{"compound": "Sr2AgHg", "space_group": "Amm2", "method": "r2SCAN meta-GGA", "unit cell volume [Å³]": 260.2, "number of formula units Z": 2, "volume per atom [Å³]": 32.53}
{"compound": "MoWSe4", "space_group": "P-6m2", "method": "r2SCAN+D3(BJ)", "cell volume V [Å³]": 123.0, "number of atoms in the cell": 6}
{"compound": "ErNi9Ge4", "space_group": "I4/mcm, No. 140", "method": "DFT (PBE)", "volume of the unit cell (56 atoms) [Å³]": 732.5}
{"compound": "LuSi2NbO8", "space_group": "I-4m2", "method": "MACE-MPA-0 (machine-learned potential)", "unit-cell volume (Z = 2) [Å³]": 268.1}
{"compound": "RbSbF6", "space_group": "P1", "method": "DFT (PBE)", "cell volume V (16 atoms) [Å³]": 572.3, "volume per atom [Å³]": 35.77}
{"compound": "TlBiMo2O6", "space_group": "Pmm2, No. 25", "method": "r2SCAN+rVV10", "unit cell volume (Z = 1) [Å³]": 130.3}
{"compound": "Cu2ZnGeS2Se2", "space_group": "Fmm2", "method": "B3LYP", "unit-cell volume (32 atoms) [Å³]": 688.6}
{"compound": "KClF", "space_group": "I4/mmm, No. 139", "method": "PET-MAD-S 1.6 (machine-learned potential)", "unit-cell volume (12 atoms) [Å³]": 263.1}
{"compound": "Hf2AgAuCu8", "space_group": "P-4m2, No. 115", "method": "MACE-MPA-0 (machine-learned potential)", "cell volume V [Å³]": 168.5, "number of formula units Z": 1, "volume per atom [Å³]": 14.04}
{"compound": "MgZnGe", "space_group": "P63/mmc, No. 194", "method": "DFT (PBEsol)", "unit cell volume (6 atoms) [Å³]": 109.5}
{"compound": "AgInGeTeS3", "space_group": "P1, No. 1", "method": "DFT (PBEsol)", "unit cell volume [Å³]": 182.5, "number of atoms in the cell": 7}
{"compound": "Sc2Pd3In2", "space_group": "R-3m, No. 166", "method": "MACE-MPA-0 (machine-learned potential)", "unit-cell volume (hexagonal axes, 21 atoms) [Å³]": 407.6}
{"compound": "LaMg4Ag", "space_group": "Pmma, No. 51", "method": "r2SCAN meta-GGA", "volume of the conventional unit cell [Å³]": 297.4, "number of formula units Z": 2}
{"compound": "CaYPd4Ge2", "space_group": "P-6m2", "method": "r2SCAN meta-GGA", "cell volume [Å³]": 150.6, "number of atoms in the cell": 8, "volume per atom [Å³]": 18.82}
{"compound": "PtCoO2", "space_group": "R-3m, No. 166", "method": "DFT (PBEsol)", "volume of the unit cell (hexagonal axes) [Å³]": 121.0, "number of atoms in the cell": 12, "volume per atom [Å³]": 10.09}
{"compound": "Ir2Pd3", "space_group": "C2/m, No. 12", "method": "HSE06 hybrid DFT", "unit cell volume (10 atoms) [Å³]": 144.5, "volume per atom [Å³]": 14.45}